Calculated properties

Crystal, Symmetry, Functional, Result
LuScIr2, P4/mmm, r²SCAN, average energy of a set of vacancies 1.86 eV
Zn, C2/m, r²SCAN, volume-specific absorption cross-section σ_abs/V of a small sphere in H₂O (400–700 nm) 4.4 μm²/μm³; volume-specific absorption cross-section σ_abs/V of a small sphere in H₂O (700–1350 nm) 3.3 μm²/μm³